rev-vdW-DF2 gives Ta3WS7Te in Pm, monoclinic a cell volume (Z = 1) of 240.8 Å³.